Computed values

Ga₃AlO₆ [No. 2] (for T = 600 K) was studied in r2SCAN, where its third-order force as a percentage of the second-order force for classical thermal displacements equals 19, its four-phonon scattering as a percentage of all scattering of heat-carrying phonons equals 7 and its percent of lattice heat conduction due to interband phonon tunneling equals 10. Nb6AlSn [Pm-3] was studied in PBEsol, where its density ρ equals 8.29 g cm⁻³, its E_hull (compound itself excluded from the hull) equals 23 meV per atom and its N(EF) equals 1.58 per eV per atom. Within r2SCAN+SOC, free carriers (electrons) in keatite SiO₂ is found to have a maximum power factor divided by relaxation time at 300 K of 3.0 ×10¹⁰ W/(m K² s), a maximum power factor divided by relaxation time at 600 K of 8.5 ×10¹⁰ W/(m K² s) and a maximum power factor divided by relaxation time at 900 K of 16 ×10¹⁰ W/(m K² s). Cu₃Zn₂Al₈ [No. 65] was studied in r2SCAN, where its unscreened plasma energy of the conduction electrons equals 5.62 eV, its lowest principal unscreened plasma frequency equals 5.48 eV, its position of the lowest plasmon resonance equals 15.38 eV, its solar absorptance of an opaque sample equals 32 %, its visible transmittance T_vis at a film thickness of 10 nm equals 8 % and its width of the hyperbolic frequency range equals 0.00 eV.